DFT results

Nb₄W (I4/m)
functional: WC
unit cell volume (10 atoms): 172.3 Å³

NiAs-type platinum monobismuthide
functional: PET-OMat-S (machine-learned potential)
conventional cell volume: 94.42 Å³
number of formula units Z: 2

GaBiTe (Pnma)
functional: DFT (PBEsol)
volume of the unit cell (12 atoms): 361.5 Å³

Lu₃As₂Te (Immm)
functional: r2SCAN+rVV10
unit-cell volume: 288.0 Å³
number of formula units Z: 2